Calculated properties

Task: estimate the hybrid DFT (HSE06) result for cubic Ag2WO4.
Answer: unit cell volume 840.4 Å³, number of formula units Z 8 and volume per atom 15.01 Å³

Task: estimate the r²SCAN+rVV10 result for InSbSi2Te6 [R3].
Answer: unit cell volume (hexagonal axes, Z = 3) 951.9 Å³ and volume per atom 31.73 Å³

Q: What does r²SCAN+D4 give for BiRhTe [P213]?
A: The unit cell volume is 280.0 Å³ and the number of formula units Z is 4.

Task: estimate the PBEsol+D3(BJ) result for Mg6SeTe5 [Cmmm].
Answer: unit cell volume (Z = 2) 569.7 Å³ and volume per atom 23.74 Å³